Li4Zr3S8 in R-3m, No. 166 by r²SCAN → volume 20.4 Å^3/atom
β-AlGaO3–β-Al1.25Ga0.75O3 heterointerface, coherently strained to (010)-oriented β-Al1.25Ga0.75O3 by a dielectric-dependent hybrid with spin–orbit coupling → conduction band offset (second layer relative to the first layer) 0.213 eV, calculated bandgap of the first layer 6.453 eV, calculated bandgap of the second layer 6.737 eV
Ge(TeO3)2 in P21/c, No. 14, 600 K by r²SCAN → phonon thermal conductivity (κ_ph) 3.5 W/m-K, lattice contribution to thermal conductivity in the isotopically pure limit 3.5 W/m-K, polycrystalline lattice thermal conductivity (100 nm grain size) 2.6 W/m-K, lattice thermal diffusivity α_L 1.4 mm²/s, isochoric volumetric heat capacity 2.47 MJ/(m³ K), specific-heat-weighted anharmonic phonon linewidth in percent of frequency 3.0
CuIrSiS4 in Imma, No. 74, 600 K by r²SCAN → frequency below which phonons contribute 50% of κ_L 55 1/cm, frequency below which phonons contribute 90% of κ_L 159 1/cm
TbCuGeH2 in P63/mmc, No. 194 by GGA-PBEsol → volume 11.5 Å^3/atom
Y5PS4 in I4/m by r²SCAN → modulus of rigidity (G) 54.3 GPa, E 137 GPa, Poisson's ratio 0.26, density 4.67 g/cc, bulk modulus of elasticity 96.7 GPa, universal anisotropy index (5G_V/G_R + K_V/K_R − 6) 1.4
CdZn4Se5 in R3m, No. 160, Li_Cd, at the chemical potential limit most favorable to the defect by r2SCAN with HSE06 band edges (remark: further charges may be stable) → defect formation energy E^f for a mid-gap Fermi level -0.18 eV
BaNiPtGe2 in I-4m2 by r²SCAN → imaginary part of the interband dielectric function at 0.5 eV 27, imaginary part of the interband dielectric function at 0.75 eV 13, imaginary part of the interband dielectric function at 1 eV 14, imaginary part of the interband dielectric function at 1.25 eV 21, imaginary part of the interband dielectric function at 1.5 eV 26, imaginary part of the interband dielectric function at 2 eV 8.6
BaPd3Si5 in Pmmn, No. 59 by r²SCAN → net magnetic moment μ 0.00 μB per atom
Ti6CuBi2 in P-62m, No. 189 by r²SCAN → ρλ along the worst axis 77.7 ×10⁻¹⁶ Ω m²
CaCu3InS4 in Ama2, No. 40 by GGA-PBEsol → harmonic mean of the directional hole effective masses 0.690 m_0, median optical transition energy E_med 4.015 eV
Sc3NiAl2C in Fd-3m by r²SCAN (remark: metallic, and in good metals electrons carry most of the heat) → K/μ 1.39, longitudinal wave velocity 7.81 km/s, shear sound velocity 4.73 km/s, average sound velocity 5.23 km/s, Θ_D 621 K, glass limit of κ_lat 1.5 W/m-K
MgCuSTe in P4/mmm, No. 123, 1.5 GPa by PET-OMat-S (machine-learned potential) → volume 19.7 Å^3/atom
PbSnS3 in Pnma, No. 62, hole transport by r2SCAN with spin–orbit coupling (remark: The undoped crystal's own electrons and holes change the coefficient by 10 μV/K or more up to 10¹⁸ per cm³ at 900 K, and the second set's often at heavier doping and lower temperature too. Those values hang on the gap, and on giving electrons and holes the same relaxation time. r2SCAN usually makes a gap too narrow. HSE06 gives these bands a gap of 1.56 eV) → S at carrier concentration 1e+18 cm⁻³ and T = 900 K 610 μV K⁻¹, S at carrier concentration 1e+19 cm⁻³ and T = 900 K 448 μV K⁻¹, S at carrier concentration 1e+20 cm⁻³ and T = 900 K 252 μV K⁻¹, S at carrier concentration 1e+21 cm⁻³ and T = 900 K 74 μV K⁻¹
BaNiMo2O8 in R-3, No. 148 by HSE → calculated energy gap 4.77 eV
NiAs-type MgSe in P63/mmc, No. 194, mobile electrons by HSE06 with spin–orbit coupling → maximum PF/τ at 300 K with a Seebeck coefficient of at least 100 μV/K in magnitude 6.6 ×10¹⁰ W/(m K² s), maximum PF/τ at 600 K with a Seebeck coefficient of at least 100 μV/K in magnitude 45 ×10¹⁰ W/(m K² s)
quadruple perovskite BiCu3Mn4O12 by r²SCAN → compression modulus 226 GPa
La4IrS3 in I4/mmm, No. 139 by r2SCAN+rVV10 → imaginary part of the interband dielectric function at 0.5 eV 32, imaginary part of the interband dielectric function at 0.75 eV 7.8, imaginary part of the interband dielectric function at 1 eV 5.0, imaginary part of the interband dielectric function at 1.25 eV 4.6, imaginary part of the interband dielectric function at 1.5 eV 5.9, imaginary part of the interband dielectric function at 2 eV 6.8
D03 Cu3Al by GGA-PBEsol → volume 12.1 Å^3/atom
Mo2CrB2 in Immm by r²SCAN → CIELAB lightness L* 78, CIELAB a* 0.00, b* (CIELAB color) 2, CIE 1976 a,b chroma 2
Zr2Ru3Ga2 in C2/m, No. 12 by r²SCAN → reflectance (λ = 450 nm) 51 %, reflectance (λ = 550 nm) 50 %, reflectance (λ = 633 nm) 50 %, reflectance (λ = 650 nm) 50 %
Sc2BiSbSe6 in Cm, No. 8 by r2SCAN+D3(BJ)-ATM → mixing energy relative to ScBiSe3 and ScSbSe3 in the R3m structure -1.554 meV/atom
Mn3O4 in I41/amd, at 300 K by r2SCAN+U → lattice thermal conductivity κ_L in the a direction 16 W/m-K, lattice thermal conductivity along the b axis 16 W/m-K, lattice part of the thermal conductivity along c 8.4 W/m-K; vs lab value: thermal conductivity 7.23 W/(m K) (ceramic, 310.9 K, bulk density 4.21 g/cm3)
Cs5SnP3 in P21/c, temperature: 300 by Boltzmann equation in r2SCAN+rVV10 → r²SCAN+rVV10 κ_l,avg at T = 300 K 0.26 W/m-K, minimum over directions of the lattice thermal conductivity κ_l at 300 K from r2SCAN Boltzmann transport 0.24 W/m-K, lattice thermal conductivity anisotropy ratio κ_max/κ_min at 300 K (BTE, r2SCAN) 1.14, mean fractional phonon linewidth at T = 300 K from r²SCAN Boltzmann transport calculations 5.04 %, relative coherence contribution to the lattice thermal conductivity at 300 K (BTE, r2SCAN) 52.03 %